Computed values

Crystal, Symmetry, Method, Largest on-site spin moment (sphere-integrated) [μ_B]
BaV2F6, P-31m, r2SCAN+U, 2.28